Computed values

1. Rb2KHoF6 in I4/m: HSE06 (remark: another spin order may be lower) net magnetic moment per f.u. 4.0 Bohr magnetons
2. AuRuF$_6$ in #148: vdW-DF-C09 (remark: not the ground state) total spin moment 2.99 μB/formula unit
3. Os$_2$Pa in #36: r²SCAN total spin moment per formula unit 0.00 μB
4. rock-salt CrN in #225: r²SCAN (remark: not the ground state) net moment 2.91 μB/formula unit